scheelite-type sodium pertechnetate (space group I41/a), temperature: 300
functional: r²SCAN
maximum directional lattice thermal conductivity at room temperature from the Boltzmann transport equation with r2SCAN: 0.94 W/(m K)
mean κ_lat at room temperature with no phonon–isotope scattering (r2SCAN phonon BTE): 0.91 W/(m K)
four-phonon scattering fraction for heat-carrying modes at room temperature from the Boltzmann transport equation with r2SCAN: 23 %
phonon mean free path at 50% cumulative lattice thermal conductivity at room temperature (BTE, r2SCAN): 2.8 nm

ScAl3(BO3)4 (space group R32), temperature: 300
functional: r²SCAN
maximum directional lattice thermal conductivity at room temperature from the Boltzmann transport equation with r2SCAN: 11.52 W/(m K)
mean κ_lat at room temperature with no phonon–isotope scattering (r2SCAN phonon BTE): 9.63 W/(m K)
four-phonon scattering fraction for heat-carrying modes at room temperature from the Boltzmann transport equation with r2SCAN: 5 %
phonon mean free path at 50% cumulative lattice thermal conductivity at room temperature (BTE, r2SCAN): 26.1 nm
κph,a (300 K, r2SCAN BTE): 8.62 W/(m K)
κ_lat,b (300 K, BTE, r2SCAN): 8.62 W/(m K)

lithium niobate-type magnesium metatitanate, temperature: 300
functional: r²SCAN
maximum directional lattice thermal conductivity at room temperature from the Boltzmann transport equation with r2SCAN: 12.66 W/(m K)
lattice thermal conductivity along the least conductive direction at room temperature (BTE, r2SCAN): 12.29 W/(m K)
max/min LTC anisotropy at room temperature (DFT-r2SCAN + BTE): 1.03
mean κ_lat at room temperature with no phonon–isotope scattering (r2SCAN phonon BTE): 12.69 W/(m K)
mean fractional phonon linewidth at room temperature from r²SCAN Boltzmann transport calculations: 1.3 %
fraction of the phonon thermal conductivity carried by interband tunneling at room temperature (r2SCAN BTE): 4 %

Rb2LiPS4 (space group C2/c), temperature: 300
functional: r²SCAN
maximum directional lattice thermal conductivity at room temperature from the Boltzmann transport equation with r2SCAN: 0.72 W/(m K)
mean κ_lat at room temperature with no phonon–isotope scattering (r2SCAN phonon BTE): 0.60 W/(m K)
four-phonon scattering fraction for heat-carrying modes at room temperature from the Boltzmann transport equation with r2SCAN: 20 %
phonon mean free path at 50% cumulative lattice thermal conductivity at room temperature (BTE, r2SCAN): 3.6 nm